Calculated properties

Calculations on CuRh₃O₆ [R3, #146] with r²SCAN+U yield a volume of the conventional unit cell (hexagonal axes) of 311.1 Å³, a number of formula units Z of 3 and a volume per atom of 10.37 Å³. Calculations on BaSrSi [F4̄3m, #216] with PBEsol yield a unit cell volume of 462.6 Å³, a number of atoms in the cell of 12 and a volume per atom of 38.55 Å³. Calculations on C₄H₇BrINTe₂ [Cc, #9] with r²SCAN+D4 yield a unit cell volume (64 atoms) of 1019 Å³ and a volume per atom of 15.93 Å³. Calculations on CsKTlTaSe₄ [I222, #23] with B3PW91 yield a unit-cell volume of 585.4 Å³ and a number of formula units Z of 2. With MACE-MPA-0 (machine-learned potential), we obtain for NiPt [Imm2, #44] a unit cell volume (Z = 8) of 215.9 Å³. With MACE-MPA-0 (machine-learned potential), we obtain for Zn₆Se₃Te₂S [P1, #1] a cell volume of 272.1 Å³ and a number of atoms in the cell of 12. Calculations on Zr2Ga [I4/mcm] with r2SCAN yield a unit cell volume (Z = 4) of 244.2 Å³ and a volume per atom of 20.35 Å³. Calculations on TaNbW4 [F-43m] with PBEsol yield a volume of the unit cell of 410.6 Å³ and a number of formula units Z of 4. With r2SCAN, we obtain for MgPtIn [F-43m] a unit cell volume of 251.9 Å³ and a number of atoms in the cell of 12. Calculations on PdNi₇ [Pmmm, #47] with MEAM (force field) yield a volume of the conventional unit cell (Z = 1) of 91.99 Å³. Calculations on BaAl2HfO6 [P4/mmm] with LAK yield a unit cell volume of 106.0 Å³ and a number of formula units Z of 1. With r2SCAN, we obtain for KCuMnS₃ [Cmcm, #63] a volume of the unit cell of 480.7 Å³ and a number of atoms in the cell of 24. With r2SCAN, we obtain for CrCu3Te3Se [R3m] a unit cell volume (hexagonal axes, 24 atoms) of 601.1 Å³ and a volume per atom of 25.05 Å³. Calculations on CoPd [R3̄m, #166] with PBE yield a cell volume (hexagonal axes, 6 atoms) of 80.18 Å³ and a volume per atom of 13.36 Å³. With PBEsol, we obtain for cubic caesium lead bromide a volume of the conventional unit cell (Z = 1) of 202.0 Å³ and a volume per atom of 40.39 Å³. With HSE06+D3, we obtain for CsAgTe [P4/nmm, #129] a unit-cell volume of 195.8 Å³, a number of formula units Z of 2 and a volume per atom of 32.64 Å³. With r²SCAN+D4, we obtain for molybdenite (moly disulfide) [P6₃/mmc, #194] a volume of the unit cell of 109.0 Å³ and a number of formula units Z of 2. With LDA, we obtain for ordered In₀.₇₅Ga₀.₂₅Sb [P4̄m2, #115] a unit cell volume of 258.0 Å³ and a number of atoms in the cell of 8. With rev-vdW-DF2, we obtain for NbMoSe5 [P21/m] a cell volume (Z = 2) of 302.4 Å³. With PBE+D3, we obtain for caesium lead chloride [I4/mcm, #140] a unit cell volume (20 atoms) of 735.2 Å³ and a volume per atom of 36.76 Å³. With PET-OMat-S+D3(BJ) (machine-learned potential), we obtain for In₂Ga₂As₃Sb [Amm2, #38] a cell volume V of 435.3 Å³ and a number of formula units Z of 2. Calculations on Os₂B₃ [P6₃/mmc, #194] with r2SCAN yield a conventional cell volume of 95.61 Å³ and a number of formula units Z of 2. With SevenNet-0 (machine-learned potential), we obtain for lithium iron dioxide [C2/m, #12] (remark: doubtful: it relaxed to a cell whose proportions differ from the given one's by over 8%) a volume of the unit cell (Z = 2) of 75.70 Å³. Calculations on NbRu₂CN₂ [Amm2, #38] with PBEsol yield a unit cell volume (12 atoms) of 119.9 Å³. With LAK, we obtain for Pb3SSe2 [Immm] a unit-cell volume of 366.4 Å³, a number of formula units Z of 2 and a volume per atom of 30.53 Å³. Calculations on BiRhS [P2₁3, #198] with PBE yield a unit cell volume of 239.8 Å³, a number of formula units Z of 4 and a volume per atom of 19.98 Å³. Calculations on LiCaCu₄ [Cmmm, #65] with AM05 yield a cell volume V of 183.0 Å³ and a number of atoms in the cell of 12. With vdW-DF-C09, we obtain for Co₄In₃Sn₂Sb [P3m1, #156] a unit cell volume (10 atoms) of 184.1 Å³. With HSE06, we obtain for Ir₂CuNiAl₄ [C222, #21] a cell volume V (Z = 2) of 209.7 Å³. Calculations on Na₂Pt₂B [Pbam, #55] with r2SCAN yield a unit-cell volume (Z = 2) of 159.2 Å³. Calculations on Pt₃AgAuCu₂ [P1, #1] with EAM (force field) yield a unit-cell volume (Z = 1) of 99.54 Å³. With r2SCAN, we obtain for SrIr2O5 [Pm] a conventional cell volume of 762.9 Å³ and a number of atoms in the cell of 64.